Calculated properties

## LaNiP in P63/mmc, (10-14) surface, ending in NiP over 2 La
r2SCAN results
work function: 3.08 eV

## InSb2Se2S2Cl in C2/m, no. 12
r2SCAN results
electronic permittivity: 9.47

## beta-GeS2 in P21/c, interstitial H
r2SCAN+rVV10 with HSE06 band edges results
zero phonon line (hole capture at charge -1): 1.99 eV
relaxation energy (hole capture at charge -1): 0.72 eV
emission peak if radiative (hole capture at charge -1): 1.27 eV
emission width at 300 K (hole capture at charge -1): 0.48 eV

## gallium(III) sulfide (Ga2S3) in Imm2, no. 44, (100) slab, Ga2S3-terminated, with Ga2S3 beneath
r2SCAN results
tensile surface stress averaged over directions: 0.2 N/m

## Ca2YNi6Zn9 in P6/mmm, no. 191
r2SCAN results
interband ε2 (0.5 eV): 81
interband ε2 (0.75 eV): 47
interband ε2 (1 eV): 33
interband ε2 (1.25 eV): 22
interband ε2 (1.5 eV): 17
interband ε2 (2 eV): 15

## Zr2N2Se in P63/mmc, interstitial Zr
r2SCAN with HSE06 band edges results
remark: further charges may be stable
transition level above valence band (+4/+3): 0.44 eV
transition level below conduction band (+4/+3): 0.71 eV
transition level above valence band (+3/+2): 0.78 eV
transition level below conduction band (+3/+2): 0.38 eV

## Ta3W2Ti in Cmm2, no. 35
r2SCAN results
density of states within about 0.2 eV of the Fermi level: 1.098 states/eV per atom
Drude plasma energy (mean over directions): 5.797 eV
resistivity times mean free path, ρλ (mean over directions): 7.200 10⁻¹⁶ Ω m²

## KHfON in P4/nmm, no. 129
HSE06 results
calculated band gap: 3.07 eV